According to HSE06 + SOC, hole-type charge carriers in BaTe₂O₆ (Cmcm) has a (S²σ/τ)_max at T = 300 K of 12 ×10¹⁰ W/(m K² s), a (S²σ/τ)_max at T = 600 K of 28 ×10¹⁰ W/(m K² s) and a (S²σ/τ)_max at T = 900 K of 38 ×10¹⁰ W/(m K² s).
According to r²SCAN+U, WNbSr₂O₆ (Fm3̄m) has a principal component of the electric field gradient at the strontium site of -0.026 ×10²¹ V/m², an EFG asymmetry parameter η at the Sr site of 0.00, a modulus of the strontium nuclear quadrupole coupling e²Qq/h of 0.190 MHz, a highest pure quadrupole resonance frequency of strontium of 0.032 MHz, a principal component of the electric field gradient at the niobium site of -0.44 ×10²¹ V/m² and an EFG asymmetry parameter η at the Nb site of 0.00.
At the r2SCAN level, Al₅Ga₃As₄Sb₄ (R3m) shows a min. optical phonon freq. at Γ (imag. as negative) of 28.20 cm^-1, a mean phonon thermal conductivity κ_ph at a temperature of 300 K of 22.93 W m⁻¹ K⁻¹, a lattice thermal conductivity perpendicular to the c axis at 300 K of 26.47 W m⁻¹ K⁻¹, a lattice thermal conductivity κ_L along c at 300 K of 15.84 W m⁻¹ K⁻¹ and a mean κ_lat of the monoisotopic crystal at T = 300 K of 23.32 W m⁻¹ K⁻¹.
According to r2SCAN, In₉Sr₂Ba (R3̄m) has a principal component of the electric field gradient at the barium site of 3.67 ×10²¹ V/m², an EFG asymmetry parameter η at the Ba site of 0.00, a modulus of the barium nuclear quadrupole coupling e²Qq/h of 20.9 MHz, a highest pure quadrupole resonance frequency of barium of 10.5 MHz, a principal component of the electric field gradient at the strontium site of 0.78 ×10²¹ V/m² and an EFG asymmetry parameter η at the Sr site of 0.00.
According to HSE06, BiCa₂K₂As (P4mm) has a theoretical E_gap of 1.57 eV.
According to PBEsol, ZnAu₂Pd₂ (Fmmm) has an average volume per atom of 15.2 Å3/atom.
At the r2SCAN level, La6CN3F2 (C2/m) shows a g(E_F) of 0.33 per eV per atom.
At the r²SCAN + SOC level, CaAgP (P21/m) shows a spin splitting ΔE_VB of 0.00 meV, a spin-splitting parameter α of the valence band of 0.00 eV Å, a SOC-induced conduction-band spin splitting of 0.00 meV and a conduction-band spin-splitting coefficient α of 0.00 eV Å.
At the HISS level, TiCu2Al (Fm-3m) (-1% biaxial strain in the (110) plane) shows a theoretical E_gap of 0.00 eV.
At the r2SCAN level, RhNi₆Mo (Fmmm) shows a Drude plasma energy ħΩ_p of 2.74 eV, a root-mean-square Fermi velocity of 1.90 ×10⁵ m/s, a ρ_0 × λ of 14.5 ×10⁻¹⁶ Ω m², a plasma frequency along the direction where it is lowest of 2.60 eV, a ħω_p (max) of 2.95 eV and a best-axis ρλ of 12.6 ×10⁻¹⁶ Ω m².
At the r²SCAN+U+rVV10 level, FeNa₄I₆F (F4̄3m) shows a magnitude of m_s(Fe) with SOC of 3.92 μ_B.
According to PET-OMat-S (machine-learned potential), AgPd₂Sc (P4/mmm) has a single-crystal elastic constant C44 of 67.89 GPa, a ν_VRH of 0.322, a polycrystalline longitudinal sound velocity of 4.628 km/s, an isotropic aggregate V_S of 2.374 km/s and a Θ_D (elastic) of 309.8 K.
According to HSE06 + SOC, the GaSb/MgSTe (Te content 56.25%) interface on a (110) GaSb substrate (remark: this method failed a lab check: barrier for electrons) has a CBM of the second layer relative to the first layer of 0.458 eV.
According to r²SCAN+rVV10 with HSE06 band edges, 1L-Mo₀.₂₅W₀.₇₅Te₂/1L-PtTeSe (remark: this method failed a lab check: barrier for holes) has a VBM of the bottom layer relative to the top layer of -0.564 eV.
According to r2SCAN, Al₈CuSc₂ (P4/mmm) has a ħω_p (intraband, unscreened) of 4.82 eV, a minimum unscreened ħω_p over polarizations of 3.49 eV, an energy of the lowest-lying plasmon of 15.65 eV, a solar absorptance of an opaque sample of 39 %, a daylight transmission at 10 nm thickness of 15 % and a hyperbolic bandwidth of 0.00 eV.
At the r²SCAN+D4 level, Sr6Ca2N4Se (R3m) (+1.6% biaxial strain in the (0001) plane, other dimensions held) shows an elastic strain energy of 4.001 meV/atom and a half-trace of the in-plane stress tensor (compression negative) of 1.463 GPa.
At the r²SCAN + SOC level, RbCN₃O₆ (P2₁/c) shows a r2SCAN E_g w/ SOC of 2.57 eV.
At the r2SCAN level, V₂TbK₂RbO₈ (P3̄m1) shows a band center of the strongest IR absorption of 759 cm^-1, an intensity of the strongest IR band of 6467 km/mol, a total infrared absorption intensity of 11051 km/mol and a highest longitudinal-optic (LO) polar mode frequency of 996 cm^-1.
According to r2SCAN, neutral antisite titanium on the indium sublattice (TiIn) (site 1 of 2) in TiIn₂CaO₆ (R3) (supercell size: 40 atoms, reference: pure elements) has an energy of formation of -3.39 eV.
According to r²SCAN with HSE06 band edges, Sb on Ge's site in CuAlGeS4 (I-4) has a no-phonon line energy for electron trapping by the defect in charge state +1 of 1.61 eV, a reorganization energy for electron capture by the q = +1 defect of 0.45 eV, an avg. phonon energy (e⁻ capture at q = +1) of 42 meV, a S (Huang–Rhys, lower bound) for e⁻ capture at q = +1 of 10.6, a classical electron capture barrier for charge state +1 of 0.75 eV and a vertical emission energy for radiative electron capture by the +1 state of 1.16 eV.
According to r2SCAN, Cr₂AsN (Pmmn) has a Cr 3d partial density of states at the Fermi level per eV per Cr atom of 0.24, an As 4s partial density of states at the Fermi level per eV per As atom of 0.005, an As 4p partial density of states at the Fermi level per eV per As atom of 0.057 and a N 2p partial density of states at the Fermi level per eV per N atom of 0.032.
According to HSE06, KPbTbBr6 (P-31c) (remark: 4f levels left out) has a theoretical direct band gap of 5.15 eV.
At the r2SCAN level, Rb2RuO2F4 (C2/m) shows a formation energy relative to the convex hull of 0.0 meV/atom, an E_coh per atom of 4.05 eV atom⁻¹ and a theoretical density of 4.32 g cm⁻³.
According to r²SCAN + SOC, electron carriers in strontium acetylide-II (C2/c) has a (S²σ/τ)_max at T = 300 K of 3.9 ×10¹⁰ W/(m K² s), a (S²σ/τ)_max at T = 600 K of 11 ×10¹⁰ W/(m K² s) and a (S²σ/τ)_max at T = 900 K of 20 ×10¹⁰ W/(m K² s).